With r2SCAN+rVV10, we obtain for Sn2Bi2TeCl5 in R-3m a cell volume V (hexagonal axes) of 1835 Å³ and a number of atoms in the cell of 60. Calculations on chalcopyrite cadmium tin diphosphide with PBEsol yield a cell volume of 399.1 Å³ and a number of atoms in the cell of 16. Calculations on Cd6SeTe5 in R3 with vdW-DF3-opt2 yield a cell volume V (hexagonal axes) of 1216 Å³ and a number of atoms in the cell of 36. Calculations on diruthenium trisilicide in I4/mmm with PBEsol yield a conventional cell volume (10 atoms) of 127.7 Å³. With SevenNet-l3i5 (machine-learned potential), we obtain for ScBiAu2O4 in P-3m1 a unit cell volume (Z = 1) of 131.1 Å³. With PBEsol, we obtain for CdLiCsF6 in P312 a volume of the conventional unit cell (Z = 1) of 162.0 Å³ and a volume per atom of 18.00 Å³. With RPBE, we obtain for chalcopyrite manganese germanium phosphide a conventional cell volume of 338.2 Å³ and a number of atoms in the cell of 16. Calculations on Cu2AgNi in I4/mmm with PBEsol yield a cell volume of 99.09 Å³, a number of atoms in the cell of 8 and a volume per atom of 12.39 Å³. Calculations on Zn3STe2 in Imm2 with PET-OMat-S (machine-learned potential) yield a volume of the conventional unit cell (12 atoms) of 313.6 Å³. Calculations on post-aragonite barium carbonate with r2SCAN+rVV10 yield a volume of the conventional unit cell (10 atoms) of 130.0 Å³. Calculations on Zn3SSeTe in Imm2 with MACE-MPA-0 (machine-learned potential) yield a volume of the conventional unit cell of 293.3 Å³, a number of formula units Z of 2 and a volume per atom of 24.44 Å³. With PBE, we obtain for IrO2 in P42/mnm a conventional cell volume of 65.75 Å³ and a number of formula units Z of 2.